Simulation summary

Within r2SCAN meta-GGA, Sc$_4$Rh$_3$ (space group R-3m) is found to have a bandwidth of hyperbolic dispersion of 0.00 eV and an average interband ε₂ between 800 and 2500 nm of 35.
Within r²SCAN+rVV10 with HSE06 band edges, the V$_{Ag}$ defect in silver tetrachloroaurate (space group C2/c) (remark: further charges may be stable) is found to have a zero-phonon line (ZPL) for electron capture at q = 0 of 0.91 eV, a d$_{FC}$ (electron capture, initial charge state 0) of 0.33 eV, a mean phonon energy of the q → q − 1 electron-capture transition with q = 0 of 23 meV, a lower bound on the Huang–Rhys factor S for electron capture in charge state 0 of 14.6, a classical energy barrier to non-radiative electron capture by the defect in charge state 0 of 0.25 eV and a luminescence band maximum for radiative capture of an electron by the defect with charge 0 of 0.57 eV.
Electrons in the conduction band of NaCl-type terbium arsenide was studied in r²SCAN with spin–orbit coupling (remark: The undoped crystal's own electrons and holes change the coefficient by 10 μV/K or more up to 10²⁰ per cm³ at 300 K, up to 10²¹ at 600 K and up to 10²¹ at 900 K, and the second set's often at heavier doping and lower temperature too. Those values hang on the overlap, and on giving electrons and holes the same relaxation time. r2SCAN can close a real gap. In the DFT code and without spin-orbit coupling, HSE06 gives these bands no gap), where its thermopower S with 1e+18 carriers/cm³ at 900 K equals -18 μV K⁻¹, its thermopower S with 1e+19 carriers/cm³ at 900 K equals -19 μV K⁻¹, its thermopower S with 1e+20 carriers/cm³ at 900 K equals -22 μV K⁻¹ and its thermopower S with 1e+21 carriers/cm³ at 900 K equals -36 μV K⁻¹.
Within r2SCAN meta-GGA, Zr$_3$Ga (space group I4/mmm) is found to have a worst-axis ρ$_{0λ}$ of 25.1 ×10⁻¹⁶ Ω m².
Within r²SCAN with HSE06 band edges, the Al$_{P}$ defect in Sr$_3$Al$_2$P$_4$ (space group C2/c) (Wyckoff site 8f, x = 0.12, y = 0.32, z = 0.02) is found to have a full width at half maximum of the emission band at 300 K for hole capture at charge -1 of 0.33 eV.
Within r2SCAN meta-GGA, Au$_2$AsPS$_8$ (space group C2) is found to have a ΔE$_f$ of -0.09 eV per atom.
Y$_5$Ge$_2$Bi (space group I4/mcm) was studied in r2SCAN meta-GGA, where its net magnetization equals 0.24 μB/atom.
MnPd$_{14}$In (space group P4/mmm) was studied in r2SCAN meta-GGA, where its energy above the convex hull equals 9 meV atom⁻¹, its cohesion energy equals 4.16 eV per atom and its crystal density equals 11.35 g/cm³.
Within r²SCAN+rVV10, ordered InBr$_{0.8}$Cl$_{0.2}$ (space group R-3m) is found to have a ΔE$_f$ of -0.71 eV per atom.
Within r²SCAN with HSE06 band edges, the Al$_{Ti}$ defect in Ba$_2$ZrTiO$_6$ (space group Fm-3m) is found to have an emission FWHM at 300 K for electron capture in charge state 0 of 0.62 eV.
Co2CuAl3 (space group P4/mmm) was studied in r2SCAN meta-GGA, where its electric field gradient V$_{zz}$ at Co equals -0.76 ×10²¹ V/m², its asymmetry parameter η of the Co EFG tensor equals 0.95, its magnitude of C$_Q$(Co) equals 7.73 MHz, its highest zero-field quadrupole resonance frequency of the Co nuclei equals 1.50 MHz, its electric field gradient V$_{zz}$ at Cu equals -0.89 ×10²¹ V/m² and its asymmetry parameter η of the Cu EFG tensor equals 0.06.
K$_3$Pr$_2$TmTe$_6$ (space group C2/m) was studied in r²SCAN+rVV10, where its density-of-states mass of conduction electrons equals 1.4 m_0, its N$_c$ at 300 K equals 4e+19 cm^-3, its gap to the next-higher conduction band equals 0.16 eV, its hole mass equals 0.55 m_0, its density-of-states mass m$_d$* for holes equals 0.98 m_0 and its 300 K effective density of valence-band states N$_V$ equals 2.4e+19 cm^-3.